DFT results

- Co3Ni (10-10) in P6_3/mmc, No. 194, film thickness 8.5 Å: LDA vacuum work function 5.0 eV
- Sc3Co8Ni12P6 in Fm-3m, No. 225: r2SCAN average volume per atom 11 Å³ per atom
- La2RuTe in R-3m, No. 166: LDA computed electronic band gap 0.0 eV
- Mo3Te4Se2 in P3m1: r²SCAN+rVV10 and r²SCAN wavenumber of the most intense infrared band 241 cm⁻¹, absolute infrared intensity of the most intense band 302 km/mol, total intensity of the IR-active modes 678 km/mol, max. polar LO freq. 337 cm⁻¹
- Al3P2As in P3m1, No. 156: PBEsol on HSE06 bands+SOC spherically averaged electron mobility μn (300 K) 523.7 cm²/(V s), basal-plane component of the electron mobility tensor at 300 K 527.3 cm²/(V s), electron mobility along the c axis at 300 K 516.3 cm²/(V s), average electron mobility in the strained plane at 300 K 527.3 cm²/(V s), μe at 300 K (⊥ strained plane) 516.3 cm²/(V s), orientation-averaged mobility of holes at 300 K 156.5 cm²/(V s)
- CuGa3As2Te2 (114) in P-4m2, No. 115: r2SCAN (remark: on (114), C next to Ga, H to As) DFT-r2SCAN reaction barrier for CH4 dissociation starting from the free molecule and clean surface 1.665 eV, dissociation barrier of adsorbed CH4 (r2SCAN) 1.75 eV, ETS for CH4 dissociation in r2SCAN 1.66 eV, r2SCAN final-state (FS) energy of CH4 split into neighbouring adsorbates 0.18 eV
- Ti2Cr2C3N in R-3m: PBEsol+DMFT highest long-lived on-site d-electron moment in the paramagnetic (PM) phase 0.419 μ_B, maximum instantaneous local moment of a d shell 1.962 μ_B, quasiparticle mass enhancement 1.461
- BaMgS2 in Pmmn, No. 59, mobile electrons: r²SCAN+SOC largest ratio of power factor to scattering time at 300 K 3.3 ×10¹⁰ W/(m K² s), largest ratio of power factor to scattering time at 600 K 9.0 ×10¹⁰ W/(m K² s), largest ratio of power factor to scattering time at 900 K 21 ×10¹⁰ W/(m K² s)
- RbTlUCl6 in P-31c, No. 163: r²SCAN+U magnetisation μ0M 0.070 T
- CsZnCdBO3Cl2 in R3, No. 146, under an applied pressure of 0.5 GPa: DD-r²SCANH computed electronic band gap 7.1 eV
- ScV2O6 in Cm, No. 8: GW (G0W0@r²SCAN) quasiparticle residue at the top of the valence band 0.66, quasiparticle weight at the conduction band minimum 0.68
- hexagonal WS2(0001)/tetragonal MgGeAs2(110): r²SCAN+rVV10 work of separation per unit area 0.24 J/m^2, shortest interatomic distance across the interface 3.00 Å, interfacial dipole shift -0.06 eV
- TcP3 in Pnma, No. 62, mobile electrons: r²SCAN+SOC (remark: The undoped crystal's own electrons and holes change the coefficient by 10 μV/K or more up to 10¹⁹ per cm³ at 600 K and up to 10²⁰ at 900 K, and the second set's often at heavier doping and lower temperature too. Those values hang on the gap, and on giving electrons and holes the same relaxation time. r2SCAN usually makes a gap too narrow. HSE06 gives these bands a gap of 0.90 eV) largest ratio of power factor to scattering time at 300 K 21 ×10¹⁰ W/(m K² s), largest ratio of power factor to scattering time at 600 K 55 ×10¹⁰ W/(m K² s), largest ratio of power factor to scattering time at 900 K 78 ×10¹⁰ W/(m K² s)
- NbPdGe in P63mc: PBEsol (remark: without LO-TO splitting) highest optical phonon frequency at Γ 248 cm⁻¹
- BaAgCoF6 in P1, No. 1: r²SCAN+U effective electron mass in the a direction 36 m₀
- Rb3AgMg2Cl8 in P-3m1: r²SCAN+rVV10 ΔE_hull 71 meV/atom, E_coh 3.42 eV atom⁻¹, mass density 2.83 g cm⁻³
- La2ZnO4 in C2/m, No. 12: r2SCAN average Bader volume of La 18.8 Å^3, average Bader volume of Zn 14.4 Å^3, average Bader volume of O 15.7 Å^3
- MnPd2Au in P4/mmm, No. 123: r2SCAN real part of the dielectric function at 633 nm 7.0, imaginary part of the dielectric constant at a wavelength of 633 nm 31
- Ag5As in Cmmm, No. 65: r2SCAN computed electronic band gap 0.0 eV
- Ba2PbO4 in Pbam, No. 55: PBEsol lowest zone-centre optic mode frequency (negative when imaginary) 58.41 cm⁻¹
- cubic Al(100)/orthorhombic RuSb2(010), coincidence cell 4: r²SCAN+rVV10 shortest interatomic distance across the interface 2.46 Å, interfacial dipole shift -0.497 eV
- cubic ScSe(100)/cubic GaP(100): r²SCAN+rVV10 (remark: this method failed a lab check: work of separation) work of separation per unit area 1.25 J/m^2
- Pb4H8N2S2 in C2/c: r²SCAN+rVV10+SOC electron effective mass m* 0.67 m₀
- cubic Ba3SnO(100)/tetragonal BaTiO3(110): r²SCAN+rVV10 (remark: this method failed a lab check: work of separation) work of separation per unit area 1.34 J/m^2